DFT results

| formula | symmetry | case | theory | result | experimental value |
|---|---|---|---|---|---|
| Mo2RhPt | P4/mmm | - | DFT-LDA | D(E) averaged from about 0.2 eV below to about 0.2 eV above EF 0.742 states/eV per atom; mean Fermi speed 4.588 10⁵ m/s | - |
| Sr3In4Ge2 | C2/m | (010) surface, 9.2 Å film | DFT (PBEsol) | D(E) averaged from about 0.2 eV below to about 0.2 eV above EF 0.521 states/eV per atom | - |
| orthorhombic NiTaB | Cmcm | - | r2SCAN meta-GGA | D(E) averaged from about 0.2 eV below to about 0.2 eV above EF 0.324 states/eV per atom | - |
| cubic SnPtZn | F-43m | - | HSE06 hybrid DFT | D(E) averaged from about 0.2 eV below to about 0.2 eV above EF 0.325 states/eV per atom; mean Fermi speed 12.82 10⁵ m/s | - |
| tetragonal CuPdAsO | P4/nmm | - | OFR2 | D(E) averaged from about 0.2 eV below to about 0.2 eV above EF 0.530 states/eV per atom | - |
| tetragonal W (wolfram) | I4/mmm | - | r2SCAN meta-GGA | D(E) averaged from about 0.2 eV below to about 0.2 eV above EF 0.600 states/eV per atom; mean Fermi speed 7.716 10⁵ m/s | - |
| monoclinic NiHf2Si2 | C2/m | biaxial ε∥ = +2.4%, (001) plane | AM05 | D(E) averaged from about 0.2 eV below to about 0.2 eV above EF 0.475 states/eV per atom | - |
| FeMnYGe2 | - | film, in (100) orientation,, thickness ~8 Å, Re replacing the outermost Mn atoms | DFT (PBEsol) | D(E) averaged from about 0.2 eV below to about 0.2 eV above EF 0.665 states/eV per atom; spin polarisation in the vicinity of the Fermi level -4.41 %; largest atomic spin magnetic moment 1.976 μ_B | - |
| cubic Ta2CaKO6 | Fm-3m | - | r2SCAN meta-GGA | D(E) averaged from about 0.2 eV below to about 0.2 eV above EF 0.164 states/eV per atom; isotropic shear modulus μ (Hill approximation) 108.4 GPa; Young's modulus (Voigt–Reuss–Hill average) 277.3 GPa; single-crystal elastic constant C11 440.1 GPa; single-crystal elastic constant C12 93.05 GPa; single-crystal elastic constant C44 78.41 GPa | - |
| rhombohedral Ga2Mg | R32 | - | DFT (PBEsol) | D(E) averaged from about 0.2 eV below to about 0.2 eV above EF 0.340 states/eV per atom; directionally averaged bare plasma frequency 9.251 eV; Drude ħω_p (c-axis component) 9.530 eV; orientation-averaged ρλ product 7.399 10⁻¹⁶ Ω m²; bulk resistivity × MFP, c direction 6.877 10⁻¹⁶ Ω m² | - |
| hexagonal PbPt2Y | P63/mmc | - | AM05 | D(E) averaged from about 0.2 eV below to about 0.2 eV above EF 0.516 states/eV per atom | - |
| LaPd5Al2 | I4/mmm | - | r2SCAN meta-GGA | D(E) averaged from about 0.2 eV below to about 0.2 eV above EF 0.290 states/eV per atom | - |
| FeNi4 | I4/m | - | DFT (PBEsol) | D(E) averaged from about 0.2 eV below to about 0.2 eV above EF 1.276 states/eV per atom; spin polarisation in the vicinity of the Fermi level -72.65 %; largest atomic spin magnetic moment 2.684 μ_B; MAE per atom (> 0 for easy axis) 0.019 meV per atom; magneto-crystalline anisotropy energy (MAE) per volume (positive values favour an easy axis) 0.291 MJ/m³; element-resolved orbital moment for the most magnetic element 0.051 μ_B | FeNi4 (Fm-3m): magnetic anisotropy constant = 0.00015 MJ/m³ (approximate value) |
| HfNi2Si2 | I4/mmm | +0.5% uniaxial strain along [110] | SG4 | D(E) averaged from about 0.2 eV below to about 0.2 eV above EF 0.519 states/eV per atom; total energy per atom referenced to zero strain 0.179 meV per atom; uniaxial tensile stress (negative in compression) 0.950 GPa | - |
| Rh3PtCu4 | P2/m | at 12 GPa | r2SCAN meta-GGA | D(E) averaged from about 0.2 eV below to about 0.2 eV above EF 0.774 states/eV per atom | - |
| PdAu2In | P3m1 | -1.5% uniaxial strain along [11-20] | WC | D(E) averaged from about 0.2 eV below to about 0.2 eV above EF 0.356 states/eV per atom; mean Fermi speed 7.506 10⁵ m/s; total energy per atom referenced to zero strain -0.086 meV per atom; uniaxial tensile stress (negative in compression) -0.013 GPa | - |
| rhombohedral Sn4Au2Pd | R-3m | uniaxial strain ∥ [0001]: +2% | DFT (PBEsol) | D(E) averaged from about 0.2 eV below to about 0.2 eV above EF 0.417 states/eV per atom; total energy per atom referenced to zero strain 1.709 meV per atom; uniaxial tensile stress (negative in compression) 1.250 GPa | - |
| tetragonal Ag2Y3La | P4/mmm | uniaxial strain ∥ [110]: +1.2% | r2SCAN meta-GGA | D(E) averaged from about 0.2 eV below to about 0.2 eV above EF 1.046 states/eV per atom; total energy per atom referenced to zero strain 0.714 meV per atom; uniaxial tensile stress (negative in compression) 0.683 GPa | - |
| hexagonal V4N2AsSb | P-6m2 | constrained to the Ti4N2AsSb lattice | mBEEF | D(E) averaged from about 0.2 eV below to about 0.2 eV above EF 0.963 states/eV per atom | - |
| orthorhombic Ta2TiC | Cmmm | - | r2SCAN meta-GGA | D(E) averaged from about 0.2 eV below to about 0.2 eV above EF 0.561 states/eV per atom; mean Fermi speed 3.416 10⁵ m/s | - |
| trigonal Co5Ge | P-3m1 | P = 10 GPa | DFT-LDA | D(E) averaged from about 0.2 eV below to about 0.2 eV above EF 1.675 states/eV per atom; spin polarisation in the vicinity of the Fermi level -68.78 %; largest atomic spin magnetic moment 1.533 μ_B | - |
| rhombohedral BiSnCu | R-3m | - | r2SCAN+D3(BJ) | D(E) averaged from about 0.2 eV below to about 0.2 eV above EF 0.383 states/eV per atom | - |
| tetragonal Cd5TiSc4 | P4/mmm | biaxial ε∥ = -0.5%, (110) plane | HSE06 hybrid DFT | D(E) averaged from about 0.2 eV below to about 0.2 eV above EF 0.529 states/eV per atom; spin polarisation in the vicinity of the Fermi level -4.04 %; largest atomic spin magnetic moment 1.173 μ_B | - |
| tetragonal AgPt2Ta | I4/mmm | - | BEEF-vdW | D(E) averaged from about 0.2 eV below to about 0.2 eV above EF 0.532 states/eV per atom; mean Fermi speed 2.735 10⁵ m/s; directionally averaged bare plasma frequency 2.941 eV; bare in-plane plasma frequency ωp,ab 2.934 eV; Drude ħω_p (c-axis component) 2.953 eV; orientation-averaged ρλ product 21.99 10⁻¹⁶ Ω m² | - |